{"compound": "tetragonal AlGa14Zn", "space_group": "P4/mmm, tetragonal", "method": "r2SCAN", "volume [Å³/atom]": 17.4}
{"compound": "monoclinic Eu2MnB2O6", "space_group": "C2/m, monoclinic", "method": "r²SCAN+U shifted to the HSE06 gap", "refractive index at long wavelengths": 1.94, "electronic permittivity": 3.78, "refractive index at 589 nm": 2.06, "birefringence at long wavelengths": 0.102, "birefringence at 589 nm": 0.135, "onset of direct absorption at 1 per μm [eV]": 2.42}
{"compound": "Ti6MoRu", "space_group": "I4/mmm", "method": "r2SCAN", "states at the Fermi level per eV per atom of its element (Ti 3d)": 0.76, "states at the Fermi level per eV per atom of its element (Mo 4d)": 0.50, "states at the Fermi level per eV per atom of its element (Ru 4d)": 0.23}
{"compound": "tetragonal NbKF6", "space_group": "P42/mcm, tetragonal", "system": "free holes", "method": "r²SCAN+SOC", "remark": "The holes are so heavy that they may hop rather than move in bands, which the calculation assumes", "Seebeck coefficient at 900 K (doping 1e+18 per cm³) [μV/K]": 933, "Seebeck coefficient at 900 K (doping 1e+19 per cm³) [μV/K]": 735, "Seebeck coefficient at 900 K (doping 1e+20 per cm³) [μV/K]": 536, "Seebeck coefficient at 900 K (doping 1e+21 per cm³) [μV/K]": 340}
{"compound": "RbLi2(OH)3", "space_group": "P21/m", "method": "r2SCAN", "energy above hull [meV/atom]": 0.0, "cohesive energy [eV/atom]": 3.75, "density [g/cm³]": 2.75}
{"compound": "orthorhombic K3H2F", "space_group": "Immm, orthorhombic", "system": "(100) slab, t_film = 9.7 Å", "method": "r²SCAN+rVV10", "surface ionization energy [eV]": 3.69}
{"compound": "monoclinic Ge6TeSe5", "space_group": "Cm, monoclinic", "system": "(010) slab, t_film = 11.9 Å", "method": "rev-vdW-DF2", "remark": "doubtful: it includes the strain energy of another functional's geometry", "surface energy [J/m2]": 0.50}
{"compound": "tetragonal CoNa5O2Te", "space_group": "P4/mmm, tetragonal", "method": "r²SCAN+SOC", "orbital moments (spins along c, Co) [μB]": 0.011, "orbital moments (spins along a, Co) [μB]": 0.067}